Simulation summary

compound & symmetry & theory & optical absorption per unit volume of a small spherical particle in water between 400 and 700 nm [μm²/μm³] & optical absorption per unit volume of a small spherical particle in water between 700 and 1350 nm [μm²/μm³] \\
\hline
Ta3S2 & I4/mmm & r²SCAN+rVV10 & 19 & 4.8 \\
HfCo$_{4}$Ga & F-43m, cubic & r2SCAN & 12 & 3.6 \\
MnPd$_{2}$Cu & P4/mmm, tetragonal & r2SCAN & 13 & 5.8 \\
HfZn$_{8}$ & I4/mmm, tetragonal & r2SCAN & 9.9 & 3.4 \\
Nb$_{2}$RhS$_{6}$ & C2/m, monoclinic & r²SCAN+rVV10 & 9.1 & 5.4 \\
La$_{2}$PtGa$_{5}$ & Cmcm, orthorhombic & r2SCAN & 12 & 4.0 \\
Mg2PtIn & P4/mmm & r2SCAN & 14 & 2.2 \\
Sc$_{2}$Pd$_{3}$Ge$_{2}$ & C2/m, monoclinic & r2SCAN & 14 & 4.9 \\